First-principles data

When a platinum(111) contact to AlInN2(010) [wurtzite (10-10)] is calculated with r2SCAN+rVV10 with HSE06 band edges (remark: this method failed a lab check: a barrier's change between two metals on one substrate), the n-type Schottky barrier is 1.08 eV and the p-type Schottky barrier is 1.43 eV.